DFT results

orthorhombic Co2V (space group Immm) by PET-OMat-S (machine-learned potential) => lowest zone-center optical phonon frequency (negative if imaginary) 145.8 cm⁻¹
zinc-blende CdTe (space group F-43m), -0.8% uniaxial strain along [110] by MACE-MPA-0 (machine-learned potential) => lowest zone-center optical phonon frequency (negative if imaginary) 123.7 cm⁻¹